compound, space group, functional, remark, result
hcp Ag, P63/mmc, PET-OMAD-S (machine-learned potential), -, volume of the unit cell (2 atoms) 33.28 Å³
HfSi4V, Amm2, PET-OMat-S (machine-learned potential), -, volume of the unit cell 177.2 Å³; number of atoms in the cell 12
Mg3SSe2, Pm, DFT-PBEsol, -, volume of the unit cell 298.6 Å³; number of atoms in the cell 12
TiMoTe4, C2/m, rev-vdW-DF2, -, volume of the unit cell 622.7 Å³; number of atoms in the cell 24; volume per atom 25.95 Å³
InLiO6Sn2, R3, SevenNet-0 (machine-learned potential), -, volume of the unit cell (hexagonal axes) 372.8 Å³; number of formula units Z 3
nickelic oxide, Ia-3, HISS, -, volume of the unit cell 733.0 Å³; number of atoms in the cell 80; volume per atom 9.163 Å³
Br2F2K2Ni, C2/m, DFT-PBEsol, -, volume of the unit cell (14 atoms) 302.4 Å³
Mn2Sc2Zn15, R-3m, DFT-r2SCAN, -, volume of the unit cell (hexagonal axes) 856.1 Å³; number of formula units Z 3
AuTi2Zr2, Cmmm, DFT-PBEsol, -, volume of the unit cell (20 atoms) 376.6 Å³; volume per atom 18.83 Å³
As2C3Zr5, R-3m, DFT-r2SCAN, -, volume of the unit cell (hexagonal axes) 473.4 Å³; number of formula units Z 3
Ge2Te5Y2, P-3m1, DFT (LDA), -, volume of the unit cell 263.7 Å³; number of formula units Z 1; volume per atom 29.30 Å³
GeMgSr, Pnma, DFT-PBE, -, volume of the unit cell (12 atoms) 314.4 Å³; volume per atom 26.20 Å³
CCoFeMnSc, Pmmm, DFT-PBEsol, -, volume of the unit cell (Z = 1) 55.12 Å³
Li4Sc3SbS8, R-3m, DFT-r2SCAN, -, "volume of the unit cell (hexagonal axes, 48 atoms) 892.3 Å³"
Ba2S2Se2Zr, Pnma, DFT-r2SCAN, -, volume of the unit cell (Z = 4) 913.4 Å³
NiRuW2, Pmmn, DFT-r2SCAN, -, volume of the unit cell (8 atoms) 111.0 Å³
AlBN2, P-4m2, PET-OMat-S+D3(BJ) (machine-learned potential), -, volume of the unit cell 32.22 Å³; number of formula units Z 1; volume per atom 8.054 Å³
NaO6Pb2Re, Pa-3, DFT-r2SCAN, -, volume of the unit cell (40 atoms) 584.0 Å³
Nb2Se6Sn3Ta, P-62m, MACE-MPA-0 (machine-learned potential), -, volume of the unit cell 290.8 Å³; number of atoms in the cell 12
delafossite CuLaO2, -, r2SCAN+D3(BJ)-ATM+SOC, -, "volume of the unit cell (hexagonal axes, Z = 3) 215.5 Å³; volume per atom 17.96 Å³"
aluminum oxide iodide, Pca21, HSE06+D3, -, volume of the unit cell 262.6 Å³; number of atoms in the cell 12
In2NiSc2, Fmmm, MACE-MPA-0 (machine-learned potential), doubtful: it relaxed to a cell whose proportions differ from the given one's by over 8%, volume of the unit cell (20 atoms) 409.6 Å³; volume per atom 20.48 Å³
Gd3In3PdRh5, Imm2, DFT-r2SCAN, -, volume of the unit cell 443.8 Å³; number of formula units Z 2
cubic perovskite strontium titanium trioxide, -, DFT-r2SCAN, -, volume of the unit cell (5 atoms) 59.93 Å³
HfMo3S8, P-6m2, PBE+D3(BJ), -, volume of the unit cell 218.2 Å³; number of formula units Z 1
TmPt7, Fm-3m, DFT-r2SCAN, -, volume of the unit cell 511.7 Å³; number of atoms in the cell 32
zincblende Sn0.5Ge0.5, -, MS2, -, volume of the unit cell (8 atoms) 227.4 Å³
CsHf6N9Sr, C2, DFT-r2SCAN, -, volume of the unit cell 1527 Å³; number of atoms in the cell 102
Cs2InGaSe4, C2, DFT-PBEsol, -, volume of the unit cell 558.6 Å³; number of atoms in the cell 16
Pb2SnSTeSe, C2, DFT-HSE06, -, volume of the unit cell 357.2 Å³; number of formula units Z 2
Al7As6GaP2, Pm, PET-OMAD-S (machine-learned potential), -, volume of the unit cell 355.7 Å³; number of atoms in the cell 16
Pd2ScSi2Ta, R3m, BLYP, -, "volume of the unit cell (hexagonal axes, Z = 3) 339.4 Å³; volume per atom 18.85 Å³"